Calculated properties

Sc<sub>6</sub>PtSe<sub>2</sub> in P-62m / HISS / mean density of states in a window of roughly ±0.4 eV centred on E<sub>F</sub>: 0.681 states/eV per atom